Crystal  Symmetry  Case  Functional  DOS near EF (about ±0.4 eV) [states/eV per atom]
Mg3Y4Ga  P4/mmm  In substituting for Mg (next to 6 Mg and 8 Y), 1 in 12  mBEEF  0.764